Simulation summary

We ran DFT-r2SCAN on ScRhPdCd (F-43m) and found that its lowest optical phonon at the zone centre (negative if imaginary) is 133.6 cm⁻¹.
We ran PET-OMat-S (machine-learned potential) on cubic intermetallic MoFeCoPb (F$\bar{4}$3m) and found that its lowest optical phonon at the zone centre (negative if imaginary) is 96.84 cm⁻¹.
We ran DFT-r2SCAN on monoclinic argentic fluoride (P2$_{1}$/c) (-0.5% biaxial strain in the (001) plane) and found that its lowest optical phonon at the zone centre (negative if imaginary) is 46.11 cm⁻¹.
When MnPdCuGe2 (I-4m2) is calculated with DFT-PBEsol, the lowest optical phonon at the zone centre (negative if imaginary) is -31.67 cm⁻¹.
We ran DFT (LDA) on trigonal HgMg$_{3}$STe$_{3}$ (P3m1) and found that its lowest optical phonon at the zone centre (negative if imaginary) is 18.95 cm⁻¹.
When Cu2GeSiAs4 (I-42m) is calculated with PET-MAD-S 1.6 (machine-learned potential), the lowest optical phonon at the zone centre (negative if imaginary) is 92.37 cm⁻¹.
Experimentally, ScF3 (Pm-3m) has a refractive index of 1.401 (at 589 nm). We ran DFT (LDA) on cubic scandium(III) fluoride (Pm$\bar{3}$m) and found that its lowest optical phonon at the zone centre (negative if imaginary) is 124.0 cm⁻¹, its mean electronic relative permittivity is 2.276, its long-wavelength refractive index (mean over directions) is 1.509 and its birefringence (extraordinary less ordinary index) is 0.000.
When tetragonal Y$_{2}$CuZnAs$_{2}$O$_{2}$ (P$\bar{4}$m2) (+2.4% biaxial strain in the (110) plane, other dimensions held) is calculated with DFT-PBEsol, the lowest optical phonon at the zone centre (negative if imaginary) is 43.83 cm⁻¹.
As measured, CaAl2O4 (P21/c) has a refractive index of 1.643 (at 589 nm, single value) and a size of the birefringence of 0.02 (single crystal, at 589 nm). When cubic calcium monoaluminate (Fd$\bar{3}$m) is calculated with DFT-PBEsol, the lowest optical phonon at the zone centre (negative if imaginary) is 229.4 cm⁻¹, the mean electronic relative permittivity is 3.389, the long-wavelength refractive index (mean over directions) is 1.841 and the birefringence (extraordinary less ordinary index) is 0.000.
We ran DFT-PBEsol on orthorhombic Sc$_{4}$OSe$_{3}$ (Cmmm) and found that its lowest optical phonon at the zone centre (negative if imaginary) is 77.56 cm⁻¹.
When Sr2CuI6 (C2/m) is calculated with rVV10, the lowest optical phonon at the zone centre (negative if imaginary) is -37.94 cm⁻¹.
When CdHgZn4Te6 (P3m1) is calculated with PET-OMat-S+D3(BJ) (machine-learned potential), the lowest optical phonon at the zone centre (negative if imaginary) is 16.71 cm⁻¹.
We ran DFT-PBEsol on orthorhombic Zr$_{3}$SiSe (Cmcm) and found that its lowest optical phonon at the zone centre (negative if imaginary) is 76.23 cm⁻¹.
We ran PET-MAD-S 1.6 (machine-learned potential) on rhombohedral intermetallic Sr$_{2}$CuZn (R3m) (+2.4% uniaxial strain along [11-20]) and found that its lowest optical phonon at the zone centre (negative if imaginary) is 69.29 cm⁻¹.
We ran PET-OMat-S (machine-learned potential) on rhombohedral lithium iron fluoride LiFeF$_{6}$ (R$\bar{3}$) and found that its lowest optical phonon at the zone centre (negative if imaginary) is 92.15 cm⁻¹.
When HfNb2Si2C5 (R3m) is calculated with DFT-PBEsol, the lowest optical phonon at the zone centre (negative if imaginary) is 36.41 cm⁻¹.
When tetragonal intermetallic Rh$_{3}$CuAl$_{2}$ (P4/mmm) is calculated with DFT-HSE06, the lowest optical phonon at the zone centre (negative if imaginary) is 116.5 cm⁻¹.
When tetragonal intermetallic SrPdAl$_{3}$ (I4mm) (+3.38% shear strain between [001] and [110]) is calculated with DFT-r2SCAN, the lowest optical phonon at the zone centre (negative if imaginary) is 104.8 cm⁻¹.
When rhombohedral hafnium(IV) sulfide (R$\bar{3}$m) (at 1.5 GPa) is calculated with HSE06+D3, the lowest optical phonon at the zone centre (negative if imaginary) is 162.5 cm⁻¹.
We ran DFT-PBEsol on SrCaSc4O8 (F-43m) and found that its lowest optical phonon at the zone centre (negative if imaginary) is 154.9 cm⁻¹, its mean electronic relative permittivity is 4.144, its long-wavelength refractive index (mean over directions) is 2.036 and its birefringence (extraordinary less ordinary index) is 0.000.
We ran DFT-PBEsol on trigonal Hf$_{2}$CN$_{4}$ (P$\bar{3}$m1) and found that its lowest optical phonon at the zone centre (negative if imaginary) is 115.2 cm⁻¹, its mean electronic relative permittivity is 6.537, its mean linear thermal expansion coefficient at 300 K is 6.454 10⁻⁶/K, its thermal expansion coefficient across the c axis at 300 K is 6.332 10⁻⁶/K, its thermal expansion coefficient along the c axis at 300 K is 6.697 10⁻⁶/K and its mean Grüneisen parameter at 300 K is 1.485.
We ran PBE0 on Al4SiC4 (P63mc) (+1% uniaxial strain along [1-100]) and found that its lowest optical phonon at the zone centre (negative if imaginary) is 84.61 cm⁻¹.
We ran MACE-MPA-0 (machine-learned potential) on cubic intermetallic NbPtCu$_{4}$ (F$\bar{4}$3m) and found that its lowest optical phonon at the zone centre (negative if imaginary) is 88.22 cm⁻¹.
When Li2Zn3Al (R-3m) is calculated with DFT-PBEsol, the lowest optical phonon at the zone centre (negative if imaginary) is 66.01 cm⁻¹, the resistivity from phonons at 300 K (in the basal plane) is 12.16 μΩ cm, the resistivity from phonons at 300 K (along c) is 11.50 μΩ cm, the electron-phonon coupling constant λ is 0.371 and the electrons' mean free path at 300 K is 11.72 nm.